Calculated properties

r²SCAN+rVV10 gives the Hf-In-Bi compound HfInBi2 in R-3m a C_abs/V of a small sphere in water (400–700 nm) of 10 μm²/μm³ and a C_abs/V of a small sphere in water (700–1350 nm) of 3.6 μm²/μm³.

DFT-r2SCAN predicts that the yttrium iridium platinum germanide YIrPtGe2 in P4/nmm has a C_abs/V of a small sphere in water (400–700 nm) of 17 μm²/μm³ and a C_abs/V of a small sphere in water (700–1350 nm) of 5.9 μm²/μm³.

DFT-r2SCAN gives the V-Mo-Ru compound V3MoRu2 in Cmmm a C_abs/V of a small sphere in water (400–700 nm) of 7.4 μm²/μm³ and a C_abs/V of a small sphere in water (700–1350 nm) of 2.8 μm²/μm³.

DFT-r2SCAN gives the Ca-Ir-Zn compound Ca2IrZn7 in P-4m2 a C_abs/V of a small sphere in water (400–700 nm) of 23 μm²/μm³ and a C_abs/V of a small sphere in water (700–1350 nm) of 2.7 μm²/μm³.

DFT-r2SCAN predicts that the scandium manganese germanide ScMn2Ge2 in I4/mmm has a C_abs/V of a small sphere in water (400–700 nm) of 14 μm²/μm³ and a C_abs/V of a small sphere in water (700–1350 nm) of 5.8 μm²/μm³.

DFT-r2SCAN gives La2CS in R-3m a C_abs/V of a small sphere in water (400–700 nm) of 9.9 μm²/μm³ and a C_abs/V of a small sphere in water (700–1350 nm) of 5.9 μm²/μm³.

DFT-r2SCAN gives YScPtAg in P4mm a C_abs/V of a small sphere in water (400–700 nm) of 31 μm²/μm³ and a C_abs/V of a small sphere in water (700–1350 nm) of 8.0 μm²/μm³.

DFT-r2SCAN predicts that the zirconium titanium cobalt arsenide Zr3Ti3CoAs2 in P-62m has a C_abs/V of a small sphere in water (400–700 nm) of 13 μm²/μm³ and a C_abs/V of a small sphere in water (700–1350 nm) of 4.7 μm²/μm³.

DFT-r2SCAN predicts that the titanium mercury cadmium nitride Ti4HgCdN2 in P-6m2 has a C_abs/V of a small sphere in water (400–700 nm) of 15 μm²/μm³ and a C_abs/V of a small sphere in water (700–1350 nm) of 4.9 μm²/μm³.

DFT-r2SCAN predicts that the lanthanum rhodium palladium germanide LaRhPdGe2 in P4/nmm has a C_abs/V of a small sphere in water (400–700 nm) of 25 μm²/μm³ and a C_abs/V of a small sphere in water (700–1350 nm) of 6.1 μm²/μm³.

DFT-r2SCAN predicts that the Y-Ag-Al compound Y3AgAl2 in P4/mmm has a C_abs/V of a small sphere in water (400–700 nm) of 15 μm²/μm³ and a C_abs/V of a small sphere in water (700–1350 nm) of 4.3 μm²/μm³.

DFT-r2SCAN predicts that the copper titanium sulfide CuTiS2 in R3m has a C_abs/V of a small sphere in water (400–700 nm) of 11 μm²/μm³ and a C_abs/V of a small sphere in water (700–1350 nm) of 3.4 μm²/μm³.